First-principles data

| Compound | Symmetry | Functional | Lowest optical phonon at the zone centre (negative if imaginary) [cm⁻¹] |
|---|---|---|---|
| S7 Se1 W3 Zr1 | P3m1 | r2SCAN+rVV10 | 20.62 |